Calculated properties

Formula; Space group; Functional; Energy above the convex hull [meV/atom]; Cohesive energy of the solid [eV atom⁻¹]; DOS at the Fermi level [per eV per atom]; Unrenormalized Sommerfeld coefficient γ_0 [mJ/(mol K²)]; Density [g/cm3]
GaZr4C2P; P-6m2; r2SCAN; 51; 6.55; 0.34; 6.48; 6.19